Calculated properties

## orthorhombic NbHf$_{2}$SiO$_{8}$ in #35
DFT (PBE) results
unit-cell volume: 270.3 Å³
number of formula units Z: 2

## WMoS4 in Pm
PBE+D3(BJ) results
unit-cell volume (12 atoms): 211.2 Å³

## trigonal Al$_{2}$GaP$_{3}$ in #156
DFT (r2SCAN) results
unit-cell volume (6 atoms): 122.8 Å³
volume per atom: 20.47 Å³

## tetragonal ZrNbGe$_{2}$As$_{2}$ in #99
MACE-MPA-0 (machine-learned potential) results
unit-cell volume: 106.9 Å³
number of formula units Z: 1

## InP3N4 in Cm
SevenNet-0 (machine-learned potential) results
remark: doubtful: it relaxed to a cell whose proportions differ from the given one's by over 8%
unit-cell volume (Z = 2): 209.5 Å³

## cubic Al$_{7}$Cu$_{16}$Zr$_{6}$ in #225
DFT (r2SCAN) results
unit-cell volume: 1672 Å³
number of atoms in the cell: 116

## orthorhombic MgY$_{3}$N in #74
DFT (r2SCAN) results
unit-cell volume: 463.6 Å³
number of atoms in the cell: 20

## trigonal Cu$_{9}$Au$_{2}$Ag in #164
optPBE-vdW results
unit-cell volume (Z = 1): 164.6 Å³

## tetragonal ZnPt$_{4}$La$_{2}$Si$_{3}$ in #115
r2SCAN+rVV10 results
unit-cell volume: 183.0 Å³
number of atoms in the cell: 10

## tetragonal RhCoBaGe$_{2}$ in #119
DFT (r2SCAN) results
unit-cell volume: 205.8 Å³
number of atoms in the cell: 10
volume per atom: 20.58 Å³

## monoclinic W$_{2}$V$_{2}$Nb$_{3}$ in #12
DFT (r2SCAN) results
unit-cell volume (Z = 2): 224.7 Å³
volume per atom: 16.05 Å³

## KCu4Sb2 in R-3m
DFT (r2SCAN) results
unit-cell volume (hexagonal axes): 433.6 Å³
number of formula units Z: 3

## orthorhombic silver tricyanomethanide (AgC$_{4}$N$_{3}$) in #46
rVV10 results
unit-cell volume (32 atoms): 491.3 Å³

## trigonal AuRu in #164
DFT (r2SCAN) results
unit-cell volume (4 atoms): 62.60 Å³

## Hf4CO in Pmm2
MACE-MPA-0 (machine-learned potential) results
unit-cell volume: 380.1 Å³
number of atoms in the cell: 24
volume per atom: 15.84 Å³

## CsHgSb in I4/mmm
r2SCAN+rVV10 results
unit-cell volume: 1329 Å³
number of atoms in the cell: 24
volume per atom: 55.36 Å³

## tetragonal CrMn$_{4}$Si$_{3}$ in #140
DFT (r2SCAN) results
remark: doubtful
unit-cell volume: 394.1 Å³
number of formula units Z: 4

## monoclinic Ga$_{6}$ZnCa$_{2}$ in #12
DFT (PBEsol) results
unit-cell volume: 346.6 Å³
number of atoms in the cell: 18

## hexagonal SnGa$_{5}$Ba$_{5}$ in #187
DFT (PBEsol) results
unit-cell volume: 326.6 Å³
number of atoms in the cell: 11
volume per atom: 29.69 Å³

## MnFeAl in Fmm2
DFT (PBEsol) results
unit-cell volume: 133.7 Å³
number of atoms in the cell: 12

## rhombohedral CuRh$_{2}$Ba in #166
hybrid DFT (HSE06) results
unit-cell volume (hexagonal axes): 271.3 Å³
number of formula units Z: 3

## tetragonal SnAu$_{2}$Cs$_{2}$ in #139
DFT (r2SCAN) results
unit-cell volume: 382.2 Å³
number of atoms in the cell: 10

## tetragonal BiAu$_{3}$Se$_{4}$ in #121
DFT (r2SCAN) results
unit-cell volume: 442.7 Å³
number of formula units Z: 2

## hexagonal calcium oxide (CaO) in #194
DFT (r2SCAN) results
unit-cell volume: 65.48 Å³
number of atoms in the cell: 4
volume per atom: 16.37 Å³